Calculated properties

Crystal, Method, Remark, Result
amorphous Ag0.21Ge0.44Te0.35, r2SCAN+rVV10, a learned potential made the glass, mass density (ρ) 6.25 g/cc
GeI2 on HfSe3, r2SCAN+rVV10 with HSE06 band edges, this method failed a lab check: barrier for holes, E_v(HfSe3) - E_v(GeI2) 0.568 eV